{"formula": "Zr-Ta-Tl compound ZrTa2Tl", "sg": "P4/nmm", "xc": "DFT-r2SCAN", "unit cell volume [Å³]": 171.9, "number of formula units Z": 2, "volume per atom [Å³]": 21.49}
{"formula": "Zn4S3Se", "sg": "P3m1", "xc": "revPBE+D3", "unit cell volume [Å³]": 160.0, "number of formula units Z": 1, "volume per atom [Å³]": 20.00}
{"formula": "Ta-Mo-Zn compound TaMoZn4", "sg": "F-43m", "xc": "revTPSS", "unit cell volume (24 atoms) [Å³]": 325.8}
{"formula": "W-Mo compound W4Mo3", "sg": "I4/mmm", "xc": "DFT-PBEsol", "unit cell volume [Å³]": 217.8, "number of formula units Z": 2, "volume per atom [Å³]": 15.56}
{"formula": "rock salt LaP", "sg": "Fm-3m", "xc": "optB86b-vdW", "unit cell volume [Å³]": 217.9, "number of atoms in the cell": 8}
{"formula": "Co-Cu compound Co2Cu3", "sg": "C2/m", "xc": "SevenNet-0 (machine-learned potential)", "unit cell volume [Å³]": 112.9, "number of formula units Z": 2, "volume per atom [Å³]": 11.29}
{"formula": "uranium hafnium zirconium nitride (U3HfZr2N6)", "sg": "C2/m", "xc": "DFT-r2SCAN", "unit cell volume [Å³]": 318.2, "number of formula units Z": 2}
{"formula": "Zr-Mo-Ir compound Zr3MoIr2", "sg": "Cmmm", "xc": "DFT-HSE06", "unit cell volume (12 atoms) [Å³]": 212.8}